Computed values

Compound	Symmetry	Method	Remark	Total spin moment [μB per formula unit]
Rb4Zn6Ga4SnBi8Sb4	I-42m, #121	r2SCAN	-	0.00
PtNi7	P-6m2, #187	r2SCAN	another spin order may be lower	5.58
RbNaCo2Cl6	C2/c	r²SCAN+U+rVV10	-	0.00
RuRhSi2	P2_1, #4	r2SCAN	-	0.00
Np2C3	I-43d, #220	r2SCAN	-	0.00
Lu2Mg3O6	C2/m, #12	r2SCAN	-	0.00
AgAu2F12	P-1, #2	r²SCAN+rVV10	-	0.00
CrFeIr2	Pmmm, #47	r2SCAN	doubtful: it relaxed to a cell whose proportions differ from the given one's by over 8%; other calculations of this phase find no net moment	5.96